Computed values

Within r²SCAN, MnCu6Au12 (R-3) is found to have a total magnetic moment of 0.00 μB per formula unit.
Sr2Te5Cl2 (P2_1/c, #14) was studied in rev-vdW-DF2, where its net moment equals 0.00 μB/formula unit.
Within r²SCAN, Na2RhF8 (C2/m, #12) is found to have a net moment of 0.00 μB/formula unit.
ZrNiSi2 (Pbam, #55) was studied in r²SCAN, where its net magnetic moment equals 0.00 μB per formula unit.